DFT results

We ran r2SCAN+rVV10 on TiSnWO7 in P21/c and found that its density is 6.71 g/cm³, its signed distance to the hull of all other phases (positive above) is 51 meV per atom and its cohesive energy per atom is 6.15 eV/atom.
When Cu6ZnSn in Fm-3m is calculated with DFT-r2SCAN, the density is 9.04 g/cm³, the signed distance to the hull of all other phases (positive above) is 56 meV per atom, the cohesive energy per atom is 3.49 eV/atom and the density of states at the Fermi level is 0.29 per eV per atom.
When a-SnO2-ZnO (33 mol% ZnO, balance SnO2) is calculated with r2SCAN+rVV10 (remark: a learned potential made the glass), the density is 6.31 g/cm³.
We ran DFT-r2SCAN on boron trioxide in R-3c and found that its density is 2.27 g/cm³ and its cohesive energy per atom is 6.69 eV/atom. Measurements on B2O3 (amorphous) find a density of 1.84 g/cm³ (glass, relative density). Measurements on B2O3 (phase not stated) find a cohesive energy of 6.18 eV per atom.
When a-Se59As36Ge5 is calculated with r2SCAN+rVV10 (remark: a learned potential made the glass), the density is 4.37 g/cm³.
When Pb2CdUO8 in Pmmm is calculated with DFT-r2SCAN, the density is 8.57 g/cm³, the signed distance to the hull of all other phases (positive above) is 52 meV per atom and the cohesive energy per atom is 4.67 eV/atom.
When a-Se75Te9Ge8Si8 is calculated with r2SCAN+rVV10 (remark: a learned potential made the glass), the density is 4.208 g/cm³, the E is 14.102 GPa, the CN_avg is 2.347, the mean bond length ⟨d⟩ is 2.386 angstrom and the formation energy relative to the pure elements is -0.102 eV/atom.
When Ag2HgSiTe2Se2 in C2 is calculated with r2SCAN+rVV10, the density is 6.45 g/cm³, the signed distance to the hull of all other phases (positive above) is 67 meV per atom and the cohesive energy per atom is 2.98 eV/atom.
We ran DFT-r2SCAN on RuAl2 in P4/mmm and found that its density is 5.150 g/cm³, its average nearest-neighbor distance is 2.533 angstrom, its cell parameter a is 4.195 angstrom, its unit cell dimension c is 2.840 angstrom and its Al-site bond length averaged over the 15 nearest neighbours is 3.214 angstrom. In the lab, RuAl2 (Fddd) shows a density of 6.206 g/cm³ (X-ray).
We ran DFT-r2SCAN on BaGdZn2Ge2 in P6_3/mmc and found that its density is 6.57 g/cm³, its signed distance to the hull of all other phases (positive above) is 8 meV per atom, its cohesive energy per atom is 3.45 eV/atom and its density of states at the Fermi level is 0.24 per eV per atom.
We ran r2SCAN+rVV10 on Ti2WO7 in C2/m and found that its density is 5.19 g/cm³, its signed distance to the hull of all other phases (positive above) is 93 meV per atom and its cohesive energy per atom is 6.68 eV/atom.
We ran DFT-r2SCAN on CaMnNbN3 in Cc and found that its density is 4.35 g/cm³, its signed distance to the hull of all other phases (positive above) is 20 meV per atom and its cohesive energy per atom is 5.46 eV/atom.
When In2Ga3N5 in P2_1 is calculated with DFT-r2SCAN, the density is 6.56 g/cm³, the signed distance to the hull of all other phases (positive above) is 16 meV per atom and the cohesive energy per atom is 4.14 eV/atom.
When MnFeGa2Rh4O12 in P-6m2 is calculated with DFT-HSE06, the density is 6.78 g/cm³.
When Hf2ZrC2F2 in R-3m is calculated with DFT-r2SCAN, the density is 9.22 g/cm³, the cohesive energy per atom is 7.10 eV/atom and the density of states at the Fermi level is 0.184 per eV per atom.
When Mg3W7N12 in R-3 is calculated with DFT-r2SCAN, the density is 11.33 g/cm³, the signed distance to the hull of all other phases (positive above) is 2 meV per atom, the cohesive energy per atom is 6.22 eV/atom and the density of states at the Fermi level is 0.02 per eV per atom.
We ran r2SCAN+U+rVV10 on Co2TaSbO6 in P-3 and found that its density is 6.63 g/cm³ and its signed distance to the hull of all other phases (positive above) is 29 meV per atom.
When CuMgInTe3 in Cm is calculated with DFT-r2SCAN, the density is 5.14 g/cm³, the signed distance to the hull of all other phases (positive above) is 25 meV per atom and the cohesive energy per atom is 3.04 eV/atom.
When SrScIn in P4/nmm is calculated with DFT-r2SCAN, the density is 4.230 g/cm³, the average nearest-neighbor distance is 3.116 angstrom, the cell parameter a is 5.036 angstrom, the unit cell dimension c is 7.659 angstrom and the Sr-site bond length averaged over the 9 nearest neighbours is 3.669 angstrom.
When orthorhombic Pd2Sn is calculated with DFT-r2SCAN, the density is 10.92 g/cm³, the signed distance to the hull of all other phases (positive above) is -12 meV per atom, the cohesive energy per atom is 4.35 eV/atom and the density of states at the Fermi level is 0.36 per eV per atom. Measurements on it find a density of 11.08 g/cm³ (paolovite, calculated from cell, X-ray).
We ran DFT-r2SCAN on Sc17RuTaMo2O36 in P1 and found that its density is 4.71 g/cm³, its signed distance to the hull of all other phases (positive above) is 19 meV per atom and its cohesive energy per atom is 6.87 eV/atom.
We ran r2SCAN+rVV10 on a-SnO2–SiO2–In2O3 (68.4 mol% SnO2, 26.3 mol% SiO2, 5.3 mol% In2O3) (remark: a learned potential made the glass) and found that its density is 5.57 g/cm³.
We ran r2SCAN+rVV10 on FeGa2S5 in Pmn2_1 and found that its density is 3.63 g/cm³, its signed distance to the hull of all other phases (positive above) is 161 meV per atom and its cohesive energy per atom is 3.86 eV/atom.
We ran r2SCAN+rVV10 on Hg3BeTe4 in I-42m and found that its density is 7.50 g/cm³, its signed distance to the hull of all other phases (positive above) is 14 meV per atom and its cohesive energy per atom is 2.24 eV/atom.